Computed values

r2SCAN+rVV10 gives trigonal PuMg2Rb3Br9 [P-3m1] a unit-cell volume of 492.8 Å³ and a number of atoms in the cell of 15. GGA-PBEsol gives MnZnO2 [I41/amd] a conventional cell volume of 162.9 Å³ and a number of atoms in the cell of 16. PET-MAD-S 1.6 (machine-learned potential) predicts that cubic AgW3 [Pm-3m] has a unit cell volume of 62.83 Å³, a number of formula units Z of 1 and a volume per atom of 15.71 Å³. PET-OMat-S (machine-learned potential) predicts that orthorhombic Cr5Ta [Cmmm] has a unit cell volume (Z = 2) of 152.6 Å³. GGA-PBE gives orthorhombic V2HfO6 [C222] a unit cell volume (18 atoms) of 372.8 Å³. r2SCAN+U gives cubic Co3Ac4NaO12 [Im-3] a cell volume V of 486.8 Å³ and a number of formula units Z of 2. SCAN+rVV10 gives rhombohedral BAl3Sb4 [R3m] a unit cell volume (hexagonal axes) of 636.4 Å³ and a number of formula units Z of 3. EAM (force field) gives rhombohedral Al4NiCu3 [R3] a unit-cell volume (hexagonal axes, 24 atoms) of 351.4 Å³. optB88-vdW predicts that 2H-tungsten diselenide [P6_3/mmc] has a unit cell volume of 129.1 Å³, a number of atoms in the cell of 6 and a volume per atom of 21.52 Å³. r²SCAN predicts that tetragonal InPt2Th2 [P4/mbm] has a unit cell volume of 241.2 Å³ and a number of atoms in the cell of 10. r²SCAN predicts that tetragonal Pt7Mn [I4/mmm] has a volume of the unit cell of 242.7 Å³, a number of atoms in the cell of 16 and a volume per atom of 15.17 Å³. PET-MAD-S 1.6 (machine-learned potential) gives monoclinic Al5NbTi6 [P2/m] a unit cell volume of 197.3 Å³ and a number of atoms in the cell of 12. GGA-PBEsol gives CsCl-type MnNi a unit cell volume (Z = 1) of 23.76 Å³. r2SCAN+U predicts that monoclinic Ni4Zn3Sb2O12 [C2/c] has a unit cell volume (84 atoms) of 929.9 Å³. r²SCAN predicts that monoclinic Ir3NiSi2 [P2_1/m] has a volume of the conventional unit cell of 154.0 Å³, a number of atoms in the cell of 12 and a volume per atom of 12.83 Å³. PET-OMat-S (machine-learned potential) predicts that monoclinic Ni4AgPt3 [P2/m] has a unit cell volume (Z = 1) of 108.8 Å³.